Computed values

| crystal | space group | method | result |
|---|---|---|---|
| Ru2PtNi | Pmmm | MACE-MPA-0 (machine-learned potential) | cell volume V (Z = 1) 54.77 Å³; volume per atom 13.69 Å³ |
| AsSbSeTe₂ | Imm2, #44 | PBE | cell volume V (Z = 4) 583.3 Å³ |